[DFT (LDA)] InTe (P63/mmc): unit cell volume = 273.8 Å³, number of formula units Z = 4
[DFT (r2SCAN)] Li5Cu9Al2Si4 (Pmm2): cell volume = 239.6 Å³, number of atoms in the cell = 20
[r²SCAN+rVV10] Na3ScCl6 (P21/c): volume of the unit cell (Z = 2) = 457.2 Å³, volume per atom = 22.86 Å³
[MACE-MPA-0 (machine-learned potential)] Ta3NbV2AsP5 (Cm): conventional cell volume = 364.1 Å³, number of formula units Z = 2, volume per atom = 15.17 Å³
[MACE-MPA-0 (machine-learned potential)] Pd3TiSiGe (P-6m2): unit cell volume = 90.53 Å³, number of atoms in the cell = 6
[DFT (r2SCAN)] InSb (Cmcm): cell volume = 690.1 Å³, number of atoms in the cell = 24
[vdW-DF2] ZrIr2Li (P4/mmm): unit-cell volume = 66.44 Å³, number of atoms in the cell = 4, volume per atom = 16.61 Å³
[DFT (r2SCAN)] CaZnAs4 (I41/a): unit cell volume (24 atoms) = 588.2 Å³